Calculated properties

| compound | space group | theory | result |
|---|---|---|---|
| MgSb<sub>2</sub>O<sub>6</sub> | C2/m, no. 12 | r2SCAN | cell volume V 221.3 Å³; number of formula units Z 2 |
| LiYSnWO<sub>6</sub> | P2<sub>1</sub>, no. 4 | r2SCAN | cell volume V 260.2 Å³; number of formula units Z 2 |
| RuAgPt<sub>2</sub> | P3m1, no. 156 | r2SCAN | cell volume V 61.30 Å³; number of formula units Z 1 |
| Hf<sub>5</sub>Pb | Cmmm, no. 65 | r2SCAN | cell volume V 268.7 Å³; number of atoms in the cell 12; volume per atom 22.39 Å³ |
| MgGeO<sub>3</sub> | P2<sub>1</sub>/m, no. 11 | r2SCAN+D3(BJ) | cell volume V (10 atoms) 118.8 Å³ |
| CrSi<sub>2</sub> | I4/mmm, no. 139 | PBEsol | cell volume V (6 atoms) 69.66 Å³; volume per atom 11.61 Å³ |
| BaGaAl | P-6m2 | r2SCAN | cell volume V 90.03 Å³; number of atoms in the cell 3 |
| PbSrSc<sub>4</sub>O<sub>8</sub> | P-31m, no. 162 | r2SCAN | cell volume V (Z = 1) 232.0 Å³ |
| P<sub>2</sub>Te<sub>2</sub>O<sub>7</sub> | C2/m, no. 12 | PBEsol | cell volume V 335.8 Å³; number of atoms in the cell 22 |
| strontianite (SrCO3) | Pnma | HSEsol | cell volume V (20 atoms) 252.0 Å³ |
| Zr<sub>2</sub>VW<sub>3</sub>Si<sub>3</sub> | Amm2, no. 38 | PBEsol | cell volume V 281.1 Å³; number of atoms in the cell 18 |
| AuHf<sub>18</sub>Sn<sub>5</sub>O<sub>48</sub> | P2, no. 3 | r2SCAN | cell volume V (144 atoms) 1752 Å³; volume per atom 12.17 Å³ |
| TlSbS<sub>2</sub> | C2/c, no. 15 | r2SCAN | cell volume V (Z = 4) 454.4 Å³; volume per atom 28.40 Å³ |
| Cr<sub>6</sub>FeNi<sub>5</sub> | Immm, no. 71 | MEAM (force field) | cell volume V (Z = 2) 275.0 Å³ |
| MgBe3Po4 | P-43m | HSE06 | cell volume V (Z = 1) 222.0 Å³; volume per atom 27.75 Å³ |
| BaLaIn4 | P6/mmm | r2SCAN | cell volume V 189.5 Å³; number of formula units Z 1; volume per atom 31.58 Å³ |